sinoite (Si2N2O), defect pair of a substitutional C impurity at the N site and a substitutional P impurity at the Si site by HSE06 hybrid DFT (remark: shallow levels aren't counted) -> most positive stable charge state 1 e, q_min (most negative stable charge) -2 e